Ho2CuGe4O12 in No. 2 / r2SCAN+U / mean Bader basin volume (Ho) 13.1 Å³ / mean Bader basin volume (Cu) 10.5 Å³ / mean Bader basin volume (Ge) 7.8 Å³ / mean Bader basin volume (O) 15.1 Å³
Cu17AlP9(211) in No. 119 / r²SCAN / surface energy 0.9 J/m2
Ru3W on an Al2O3 substrate / r²SCAN (remark: a learned potential made the glass; this method failed a lab check: effective work function on HfO₂) / effective work function 4.469 eV
Ba3AsBr2 in No. 71 / r2SCAN+rVV10 / absorption of a small sphere in water (400 to 700 nm) 11 μm²/μm³ / absorption of a small sphere in water (700 to 1350 nm) 23 μm²/μm³
HfZrO4 in No. 7, Ta replacing Hf, ordered alloy / PBE0 (remark: some electrons of Ta_Hf(-3) may be the host's own; some electrons of Ta_Hf(-4) may be the host's own) / transition level above valence band (-3/-4) 5.83 eV
Sc2Rh5SiB2 in No. 127, electrons in the conduction band / HSE06 with spin–orbit coupling / Seebeck coefficient at 900 K (doping 1e+18 per cm³) -25 μV/K / Seebeck coefficient at 900 K (doping 1e+19 per cm³) -25 μV/K / Seebeck coefficient at 900 K (doping 1e+20 per cm³) -25 μV/K / Seebeck coefficient at 900 K (doping 1e+21 per cm³) -19 μV/K
RbMgInF6 in No. 74 / HSE / calculated least direct gap 7.01 eV / calculated band gap with spin-orbit coupling 6.90 eV
Sn3SSeTe in No. 8 / GGA-PBEsol / volume 27 Å³/atom
InSb-IV(001) in No. 63, terminated by InSb over In / r2SCAN+rVV10 / work function 4.4 eV; vs experiment: InSb (zincblende, F-43m): work function 4.8 eV (300 K)
L12 ZrAl3 in Pm-3m, (111) surface, 9.4 Å film / HSE / work function 4.4 eV; vs experiment: ZrAl3 (phase not stated): work function 3.31 eV (1400 K, approximate)
Zr4AuInC2 in No. 187 / r²SCAN / density 8.21 g/cm³
MoN in No. 194, biaxially strained by +2.4% in the (11-20) plane / r²SCAN / lowest optical phonon at the zone centre (negative if imaginary) 94.88 cm⁻¹
MoO3 in No. 173 / r²SCAN / elastic constant (C11) 146 GPa / elastic constant (C12) 39.8 GPa / elastic constant (C13) 35.0 GPa / elastic constant (C33) 198 GPa / elastic constant (C44) 43.8 GPa
NbO2 in No. 141 / r²SCAN / interband ε2 (0.5 eV) 4.7 / interband ε2 (0.75 eV) 1.6 / interband ε2 (1 eV) 0.86 / interband ε2 (1.25 eV) 0.79 / interband ε2 (1.5 eV) 1.9 / interband ε2 (2 eV) 5.0
Ba2AuCuP2 in No. 187 / r²SCAN / resistivity times mean free path, ρλ (along c) 195.4 10⁻¹⁶ Ω m²
Y2SiTe(10-14) in No. 166 / r²SCAN / work function 3.9 eV
TaRuGe in No. 62 / optB86b-vdW / density of states within about 0.4 eV of the Fermi level 0.613 states/eV per atom
amorphous HfSiO4, interstitial Cu / HSE (remark: this method missed its lab check; a learned potential made the glass) / standard deviation over sites of the vertical level above valence band (charge +2 to +1) 0.49 eV / standard deviation over sites of the vertical level above valence band (charge 0 to +1) 0.42 eV / standard deviation over sites of the vertical level above valence band (charge 0 to -1) 0.17 eV / standard deviation over sites of the vertical level above valence band (charge -1 to 0) 0.66 eV
Gd6SeO12 in No. 148 / r²SCAN / electron density of states mass 1.0 m_e / effective density of conduction states at 300 K 2.6e+19 per cm³ / distance to the next conduction band of its spin 2.09 eV / hole mass 5.4 m_e / hole density of states mass 14 m_e / effective density of valence states at 300 K 1.3e+21 per cm³
La2O2(O2) in No. 12, N at an interstitial site / r2SCAN, against HSE06's band edges / defect's acceptor level, above the valence-band top 2.24 eV / defect's deepest level, from the nearer band edge 2.24 eV
type-I clathrate NaBa3Si23 / r²SCAN / plasma frequency 1.70 eV / rms Fermi velocity 2.43 ×10⁵ m/s / resistivity times mean free path 44.4 ×10⁻¹⁶ Ω m²
YAgSn2Se4 in P2/m, electrons / HSE06 with spin–orbit coupling / highest power factor over relaxation time (with a coefficient of at least 100 microvolt per K, 300 K) 13 ×10¹⁰ W/(m K² s)
SrMoN3 in No. 1, Mo vacancy defect, 1a position, fractional coordinates 0.48, 0.51, 0.98, equilibrated with the crystal's decomposition phases / r2SCAN with HSE06 band edges (remark: further charges may be stable) / formation energy with Fermi level at valence band top (charge +4) 0.07 eV / formation energy with Fermi level at valence band top (charge +3) 0.13 eV / formation energy with Fermi level at valence band top (charge +2) 0.69 eV / formation energy with Fermi level at valence band top (charge +1) 1.58 eV / formation energy with Fermi level at valence band top (charge 0) 2.99 eV
α-cristobalite GaPO4 / AFQMC on cohesion (with the RPA's size correction) / cohesive energy by AFQMC 5.223 eV per atom / share of the cohesive energy that comes from correlation 36 %